[r2SCAN+rVV10] monoclinic TaSe3 (tantalum triselenide) (No. 11): Ta root mean square displacement (1D RMSD) at 298 K = 0.073 Å, Se root mean square displacement (1D RMSD) at 298 K = 0.085 Å
[r²SCAN] tetragonal Ni2BaAs2: Ba root mean square displacement (1D RMSD) at 298 K = 0.103 Å, Ni root mean square displacement (1D RMSD) at 298 K = 0.118 Å, As root mean square displacement (1D RMSD) at 298 K = 0.108 Å